Crystal	Symmetry	Method	Result
BaSi4O9	P-6c2	DFT (r2SCAN)	volume of the conventional unit cell (Z = 2) 344.1 Å³; volume per atom 12.29 Å³
YBiO₄	No. 14	DFT (r2SCAN)	volume of the unit cell (Z = 2) 158.4 Å³
Ag	Im-3m	rSCAN	unit cell volume 34.82 Å³; number of atoms in the cell 2
L10 NiFe	P4/mmm	DFT-PBEsol	unit cell volume (Z = 1) 21.52 Å³
Fe₂AlSi₃	No. 129	DFT (r2SCAN)	cell volume 153.5 Å³; number of atoms in the cell 12; volume per atom 12.79 Å³
Mg₂Al₆N	No. 225	hybrid DFT (HSE06)	conventional cell volume (36 atoms) 579.3 Å³; volume per atom 16.09 Å³
AuAg	No. 221	SCAN+rVV10	unit-cell volume 33.94 Å³; number of formula units Z 1; volume per atom 16.97 Å³
TiFe₅Si₂	No. 166	DFT (r2SCAN)	conventional cell volume (hexagonal axes) 263.3 Å³; number of formula units Z 3; volume per atom 10.97 Å³
GaVC₂	No. 160	DFT-PBE	cell volume V (hexagonal axes, Z = 3) 149.2 Å³
Mg₃Hf₂ZrNi₃	No. 38	r2SCAN+rVV10	cell volume V 302.2 Å³; number of formula units Z 2
Mg₂SnCdSe₄	No. 12	PET-MAD-S 1.6 (machine-learned potential)	cell volume V 365.7 Å³; number of formula units Z 2
TiPtNiCd	No. 119	DFT (r2SCAN)	unit cell volume 120.3 Å³; number of atoms in the cell 8
MgLa2Y	P4/mmm	OFR2	volume of the unit cell (4 atoms) 128.8 Å³; volume per atom 32.20 Å³
PbSnZn₂Te₄	No. 82	hybrid DFT (HSE06)	volume of the conventional unit cell (16 atoms) 588.7 Å³; volume per atom 36.79 Å³
Ga₄Te₃Se	No. 6	PET-OMat-S+D3(BJ) (machine-learned potential)	unit cell volume 228.4 Å³; number of formula units Z 1
hcp Cd	P63/mmc	r2SCAN+rVV10	cell volume V 42.82 Å³; number of atoms in the cell 2; volume per atom 21.41 Å³
LaCo₂Ge₂	No. 139	hybrid DFT (HSE06)	cell volume (Z = 2) 167.6 Å³; volume per atom 16.76 Å³
Li2BeO2	Fdd2	DFT (r2SCAN)	volume of the conventional unit cell 292.0 Å³; number of formula units Z 8
Mn₄Sn₂CN	No. 164	WC	volume of the unit cell (8 atoms) 99.76 Å³
NaBa₄Lu₃H₆O₆	No. 65	DFT (r2SCAN)	unit cell volume (Z = 2) 637.6 Å³
TaW2SiGe5	Cm	PET-MAD-S 1.6 (machine-learned potential)	volume of the unit cell 271.6 Å³; number of atoms in the cell 18
BaPbSnTeSe₂	No. 156	r2SCAN+rVV10	volume of the unit cell (Z = 1) 194.3 Å³
Zn₂HgPI₃	No. 6	DFT (r2SCAN)	cell volume V 234.2 Å³; number of formula units Z 1
perovskite potassium tantalum oxide	-	SevenNet-l3i5 (machine-learned potential)	cell volume V 65.48 Å³; number of atoms in the cell 5; volume per atom 13.10 Å³
CsLiBeGeP4	I-4	r2SCAN+rVV10	unit-cell volume (16 atoms) 363.0 Å³; volume per atom 22.69 Å³
TiCo₂Mn	No. 225	MACE-MPA-0 (machine-learned potential)	volume of the unit cell 201.6 Å³; number of atoms in the cell 16
Li₇Pt	No. 187	DFT (r2SCAN)	unit cell volume 128.1 Å³; number of formula units Z 1
BF3	P3121	optB86b-vdW	conventional cell volume (Z = 3) 161.3 Å³
TiIn₃	No. 139	WC	cell volume V (Z = 2) 163.9 Å³
tellurium disulfide	No. 96	PET-MAD-S 1.6 (machine-learned potential)	cell volume V (Z = 4) 324.6 Å³; volume per atom 27.05 Å³
AuSb	No. 225	r2SCAN+SOC	cell volume V 183.8 Å³; number of atoms in the cell 8; volume per atom 22.98 Å³
InSn2Sb	I-42d	MS2	unit cell volume 579.8 Å³; number of atoms in the cell 16; volume per atom 36.24 Å³